Simulation summary

formula	space group	method	orientationally averaged electronic relative permittivity ε$_r$,∞	isotropically averaged refractive index n(λ → ∞)
Ga2SiSe	I-42d	r2SCAN+D3(BJ)	11.05	3.324